Simulation summary

r2SCAN+D4 predicts that orthorhombic Cs2Hg3S4 in Ibam, No. 72 has a unit cell volume (36 atoms) of 1065 Å³.

MACE-MPA-0+D3(BJ) (machine-learned potential) predicts that tetragonal magnesium metastannate in P4mm, No. 99 has a unit cell volume of 68.19 Å³ and a number of formula units Z of 1.

r2SCAN predicts that TiSi4C5 in Imm2 has a unit cell volume of 217.5 Å³ and a number of formula units Z of 2.

r2SCAN predicts that orthorhombic CsCdAuS2 in Cmme, No. 67 has a unit cell volume of 576.2 Å³, a number of formula units Z of 4 and a volume per atom of 28.81 Å³.